Simulation summary

- barium digermanate (BaGe₂O₅) (Cmce), temperature: 600, bands: hse06, doping: 19: Boltzmann transport at a constant relaxation time (r2SCAN's bands fitted to HSE06's, with spin-orbit coupling) CRTA Seebeck coefficient α at 600 K for 10¹⁹ cm⁻³ electron doping -249 μV K⁻¹, electron inertial (conductivity) effective mass at 600 K for n = 10¹⁹ cm⁻³ 0.34 m₀, Fermi surface complexity factor at an electron concentration of 10¹⁹ cm⁻³ and 600 K 1.0, doping-optimized n-type power factor at 600 K for a 10 fs scattering time 7.2 μW/(cm K²), (S²σ)_max for electron doping along the highest-PF axis (CRTA, τ = 10 fs, T = 600 K) 8.3 μW/(cm K²), n-type power factor anisotropy at 600 K (best-axis peak over worst-axis value at the same doping) 1.6